{"formula": "CrF2", "sg": "P21/c", "xc": "PBE0", "ΔEf [eV per atom]": -2.81, "experimental value": "formation enthalpy -757 kJ/mol (298 K)"}
{"formula": "W2Nb2CN", "sg": "P3m1", "xc": "DFT (r2SCAN)", "ΔEf [eV per atom]": -0.37}
{"formula": "Ta2N", "sg": "P-3m1", "xc": "DFT (r2SCAN)", "ΔEf [eV per atom]": -0.91, "experimental value": "Ta2N (hexagonal): formation enthalpy -64.7 kcal/mol, or -0.935 eV/atom (298 K)"}
{"formula": "TaZrCN", "sg": "No. 186", "xc": "r²SCAN+SOC", "ΔEf [eV per atom]": -1.19}
{"formula": "LiYSn", "sg": "No. 189", "xc": "DFT (r2SCAN)", "ΔEf [eV per atom]": -0.76}
{"formula": "SnSi2Se6", "sg": "No. 15", "xc": "hybrid DFT (HSE06)", "ΔEf [eV per atom]": -0.42}
{"formula": "Sr2GaSn3", "sg": "Cm", "xc": "DFT (r2SCAN)", "ΔEf [eV per atom]": -0.54}
{"formula": "BaBeSbH", "sg": "P3m1", "xc": "AM05", "ΔEf [eV per atom]": -0.60}
{"formula": "Sc2ZrO5", "sg": "No. 15", "xc": "DFT (r2SCAN)", "ΔEf [eV per atom]": -3.76}
{"formula": "zinc-blende CuCl", "sg": "No. 216", "xc": "DFT-PBEsol", "ΔEf [eV per atom]": -0.41, "experimental value": "formation enthalpy -137.2 kJ/mol, or -0.711 eV/atom"}
{"formula": "Rb2NpF8", "sg": "No. 139", "xc": "DFT (r2SCAN)", "ΔEf [eV per atom]": -3.20}
{"formula": "CaZn7O8", "sg": "No. 156", "xc": "DFT (LDA)", "remark": "doubtful: it includes the strain energy of another functional's geometry", "ΔEf [eV per atom]": -1.85}
{"formula": "HfAg", "sg": "P4/nmm", "xc": "PET-OMATPES (a learned potential that was trained on r²SCAN), at its own relaxed structure and not DFT's", "ΔEf [eV per atom]": -0.11}
{"formula": "Sr2TiO3", "sg": "Immm", "xc": "DFT (r2SCAN)", "ΔEf [eV per atom]": -2.93}
{"formula": "Cu2SiO3", "sg": "No. 17", "xc": "DFT (r2SCAN)", "ΔEf [eV per atom]": -1.63}
{"formula": "Ti4ReSe8", "sg": "No. 12", "xc": "SOGGA", "remark": "doubtful: it includes the strain energy of another functional's geometry", "ΔEf [eV per atom]": -0.97}